1. amorphous Fe0.7Co0.18B0.12: DFT-r2SCAN (remark: a learned potential made the glass) harmonic phonon specific heat at 100 K 0.233 J/g·K, harmonic phonon specific heat at 150 K 0.327 J/g·K, harmonic phonon specific heat at 200 K 0.381 J/g·K, harmonic phonon specific heat at 250 K 0.412 J/g·K, harmonic phonon specific heat at 300 K 0.432 J/g·K, harmonic phonon specific heat at 400 K 0.455 J/g·K
2. Rb2MgSnCl6 (Fm-3m, No. 225): r2SCAN+rVV10 mean atomic volume 28.8 Å3/atom
3. Fe4Pd3Au (I4/mmm, No. 139): DFT-r2SCAN mean atomic volume 14.0 Å3/atom
4. Na2SrPbCl6 (R3), neutral Na-on-Sr antisite, 40-atom cell, from the pure elements: DFT-HSE06 (remark: doubtful: it includes the strain energy of another functional's geometry) defect formation energy 5.07 eV
5. BaPdCu (P-6m2, No. 187), spin-orbit: if heavy: DFT-r2SCAN r2SCAN electron-phonon resistivity at 300 K in the lowest-resistivity direction, including any SOC correction 9.26 uOhm cm, r2SCAN electrical resistivity anisotropy ratio (max/min, including any SOC correction) 2.92, Ziman resistivity ρ_e-ph at T = 77 K (r²SCAN plus SOC correction, if any) 2.40 uOhm cm, temperature coefficient of the phonon-limited resistivity at 300 K (r2SCAN, with any spin-orbit correction) 0.346 % per K, Drude momentum relaxation time of electrons at 300 K in r2SCAN, with any spin-orbit coupling correction included 24.1 fs, unscreened free-carrier plasma energy (r2SCAN meta-GGA, any SOC correction included) 4.14 eV
6. Zn3Mn2Ta6O20 (P1, No. 1): r2SCAN+U per-atom electron population of the occupied O(2p) states 5.0, mean energy of the filled oxygen 2p states measured from the valence band edge -3.79 eV
7. ZnGa4S7 (C2, No. 5): DFT-r2SCAN mean atomic volume 21.3 Å3/atom
8. KPrSiSe4 (P21): r2SCAN+rVV10 hole mass along the b-axis 0.29 m₀, m* of holes at 5° from the normal to (100) 6.2 m₀, hole effective mass at 5° from the c axis 17 m₀
9. ordered BeS0.5Se0.5 (P-4m2, No. 115), pressure: 8 GPa: HSE12s calculated minimum direct band gap 3.427 eV
10. K2CaCu3F12 (C2/m, No. 12): DFT-HSE06 calculated single-spin-channel band gap 2.31 eV
11. BaSrCa2Cu2N2 (Amm2, No. 38): DFT-r2SCAN incompressibility 45 GPa
12. Sn3WTe3Se2 (Pc, No. 7): HSE06+D3 D_calc 7.69 g/cm³, energy above the convex hull of competing phases 59 meV atom⁻¹
13. La6Sb4O12Te3 (Fd-3m, No. 227): DFT-r2SCAN ⟨V_Bader⟩(La) 19.5 Å^3, ⟨V_Bader⟩(Sb) 20.2 Å^3, ⟨V_Bader⟩(O) 14.2 Å^3, ⟨V_Bader⟩(Te) 39.4 Å^3
14. Al2Ge2O7 (C2/c, No. 15), Co on the Al site (CoAl): r2SCAN with HSE06 band edges (remark: further charges may be stable) number of unpaired electrons per defect of charge +1 3, number of unpaired electrons per defect of charge 0 4, number of unpaired electrons per defect of charge -1 3
15. Nb3CoIr2Al6 (Cmmm, No. 65): OFR2 E_f -0.59 eV per atom
16. Ru4RhNi (P3m1, No. 156), pressure: 7.5 GPa: DFT-PBEsol N(E) within ~0.2 eV of E_F 0.986 states/eV per atom